DFT results

formula; symmetry; system; method; remark; result
Pm-3m HfIr3(111) on P63/mmc Sc2O2S(0001); -; -; r2SCAN+rVV10; -; "shortest distance across the interface 2.12 Å; dipole-induced potential shift at the interface 1.17 eV"
RbO2Cl; Cmcm; -1% biaxial strain in the (001) plane; r2SCAN+D4; -; "strain energy E_s 0.565 meV atom⁻¹; average in-plane stress (tensile positive) -0.464 GPa"
arsenic dioxide; Pnma, no. 62; point defect H(i), growth conditions most conducive to defect formation; r2SCAN+rVV10 with HSE06 band edges; -; "ΔE_f(q = +1) with the Fermi energy at the VBM -1.54 eV; ΔE_f(q = 0) with the Fermi energy at the VBM 2.04 eV; ΔE_f(q = -1) with the Fermi energy at the VBM 4.38 eV"
Mn2Cr6Ti; C2/m, no. 12; -; DFT-r2SCAN; -; V/N 13.5 Å^3/atom
AlAsO4; F-43m; -; DFT-PBEsol; -; wavenumber of the lowest-lying optical phonon at the Brillouin zone centre (negative if imaginary) -122.2 cm^-1
C6H4HgN4S2; C2/c, no. 15; -; r2SCAN+rVV10; -; "rms vibrational amplitude of mercury along a single axis at T = 298 K 0.156 Å; rms vibrational amplitude of carbon along a single axis at T = 298 K 0.166 Å; rms vibrational amplitude of nitrogen along a single axis at T = 298 K 0.173 Å; rms vibrational amplitude of hydrogen along a single axis at T = 298 K 0.242 Å; rms vibrational amplitude of sulfur along a single axis at T = 298 K 0.175 Å"
lithium manganese(II) phosphate; Cmcm, no. 63; -; r2SCAN+U; -; "rms displacement u_rms of P along [100] at T = 298 K 0.065 Å; rms displacement of P along the b axis at 298 K 0.065 Å; 298 K rms displacement ⟨u_c²⟩^(1/2) of phosphorus atoms 0.071 Å; rms displacement u_rms of O along [100] at T = 298 K 0.089 Å; rms displacement of O along the b axis at 298 K 0.085 Å; 298 K rms displacement ⟨u_c²⟩^(1/2) of oxygen atoms 0.086 Å"
Sr2As2S5; Pca2_1, no. 29; -; DFT-r2SCAN; -; "electron DOS mass m_de 0.64 m0; electron effective density of states (Nc) at 300 K 1.3e+19 cm^-3; splitting between the lowest and second-lowest conduction bands 0.00 eV; effective mass of holes 0.96 m0; DOS effective mass m*_DOS (holes) 1.4 m0; hole effective density of states (Nv) at 300 K 4.3e+19 cm^-3"
GaZr4Ge3; Pm, no. 6; -; DFT-r2SCAN; -; "average Bader volume of Zr 15.8 Å^3; average Bader volume of Ga 20.5 Å^3; average Bader volume of Ge 22.4 Å^3"
barium pyroarsenate; P-1, no. 2; -; DFT-r2SCAN; -; "stiffness coefficient c11 93.6 GPa; stiffness coefficient c12 16.5 GPa; stiffness coefficient c13 24.8 GPa; stiffness coefficient c22 95.4 GPa; stiffness coefficient c23 29.1 GPa; stiffness coefficient c33 112 GPa"
Sb2Se; Cmm2, no. 35; -; r2SCAN+rVV10; -; "CIELAB lightness L* 84; color coordinate a* -2; CIELAB b* -4; CIELAB chroma C* 5"
Cu2Zn0.25Co0.75GeS4; I-42m, no. 121; random solid solution; DFT-r2SCAN; -; "alloy formation energy relative to the end members 0.1 meV atom⁻¹; alloy interaction parameter 0.002 eV per shared site; net spin magnetic moment per atom 0.00 Bohr magnetons per atom; ρ 4.43 g/cm^3; unit-cell volume increase over the Vegard value -0.2 %"
GaIn2TlF6; R-3, no. 148; -; r2SCAN shifted to the HSE06 gap; -; "optical absorption edge at 1 μm⁻¹ (direct transitions only) 3.67 eV; calculated onset energy in excess of the band gap E_g 0.25 eV; optical absorption edge at 10 μm⁻¹ (direct transitions only) 3.72 eV; α at 589 nm (direct transitions only) 0.00 per μm; ideal solar cell efficiency η (thickness L = 0.5 μm, direct absorption) 0.6 %"
SrZn2O3; Cmc21; -; DFT-r2SCAN; -; V/N 14.2 Å^3/atom
rutile tin(IV) oxide; -; nearest-neighbor Ta(Sn)–Zn(Sn) pair; DFT-r2SCAN; -; "E_b (positive = bound) for (Ta(Sn)-Zn(Sn)) (q = +1) formed from Ta(Sn) (q = +1) + Zn(Sn) (q = 0) 0.25 eV; E_b (positive = bound) for (Ta(Sn)-Zn(Sn)) (q = 0) formed from Ta(Sn) (q = +1) + Zn(Sn) (q = -1) 0.86 eV; E_b (positive = bound) for (Ta(Sn)-Zn(Sn)) (q = -1) formed from Ta(Sn) (q = +1) + Zn(Sn) (q = -2) 1.36 eV"
Ni4CaCs5F15; P6_3/mmc, no. 194; -; r2SCAN+U; -; ΔH_f -2.86 eV/atom
InNi16La2; R3m, no. 160; -; DFT-r2SCAN; -; "NN Ni–Ni separation 2.38 Å; NN Ni–In separation 2.45 Å; NN La–Ni separation 2.82 Å"
Sr4Ag2Au5; P2/m; -; DFT-r2SCAN; -; density of states at the Fermi level 0.32 per eV per atom
LaMnTeO6; C2/c; -; r2SCAN+U; -; bulk modulus 136 GPa
Sn5Se6; C2/m, no. 12; without spin polarization; r2SCAN+rVV10; -; ΔH_f -0.40 eV/atom
LaRh2B2C; I4/mmm; -; r2SCAN-L; -; ΔH_f -0.65 eV/atom
TeSO; P-1; no spin; r2SCAN+rVV10; -; calculated E_g^dir 1.12 eV
Sc6Ge2PTe3; C2/m, no. 12; -; DFT-r2SCAN; -; V/N 22.9 Å^3/atom
Ac2MgH8; Imm2; -; DFT-r2SCAN; -; "electron effective mass along b 0.35 m0; electron effective mass along [100] 0.55 m0; electron effective mass m_e* along the c direction 0.63 m0"
BaNa6Br8; Fm-3m, no. 225; -; r2SCAN+rVV10; -; "Ba 5p orbital occupancy per atom 6.0; barycentre of the filled part of the Ba 5p band referenced to the valence band edge E_v -10.57 eV; Br 4p orbital occupancy per atom 5.7; barycentre of the filled part of the Br 4p band referenced to the valence band edge E_v -0.87 eV"
CoNiMg14O16; P4/mmm, no. 123; -; r2SCAN+U shifted to the HSE06 gap; -; "optical absorption edge at 1 μm⁻¹ (direct transitions only) 5.33 eV; calculated onset energy in excess of the band gap E_g 0.66 eV; optical absorption edge at 10 μm⁻¹ (direct transitions only) 5.61 eV; α at 589 nm (direct transitions only) 0.00 per μm; ideal solar cell efficiency η (thickness L = 0.5 μm, direct absorption) 0.0 %"
Pb3Mg3TeO14P2; P321, no. 150; -; DFT-r2SCAN; -; "zz component of the Pb electric-field-gradient tensor in its principal axis system -34.6 ×10²¹ V/m²; electric field gradient asymmetry η at the lead nucleus 0.58; zz component of the Mg electric-field-gradient tensor in its principal axis system -1.63 ×10²¹ V/m²; electric field gradient asymmetry η at the magnesium nucleus 0.64; Mg quadrupolar coupling magnitude 7.86 MHz; highest pure quadrupole resonance frequency of magnesium 2.21 MHz"
tetragonal lead(II) titanate; -; point defect Ti(Pb); r2SCAN with HSE06 band edges; further charges may be stable; "E(+2/+1) - E_VBM 1.79 eV; E_CBM - E(+2/+1) 1.27 eV"
CoFeZr2; Fm-3m, no. 225; -; DFT-r2SCAN; -; "m(Zr) -0.38 μ_B; m(Fe) 1.50 μ_B; m(Co) 1.38 μ_B"
amorphous Fe0.66Co0.19P0.15; -; -; DFT-r2SCAN; a learned potential made the glass; mass density 7.44 g/cm^3
GaMgAg2F7 weberite; -; -; r2SCAN + spin-orbit coupling; -; "spin-orbit-induced spin splitting in the valence band 0.00 meV; valence-band spin-splitting constant 0.00 eV Å; SOC-induced conduction-band spin splitting 0.00 meV; CB spin-splitting coefficient α 0.00 eV Å"
Sr3SiO; Pnma; Li on Sr's site, site 8d at 0.22 0.03 0.72, in the growth that favours it most; r2SCAN+rVV10 with HSE06 band edges; -; midgap formation energy 0.67 eV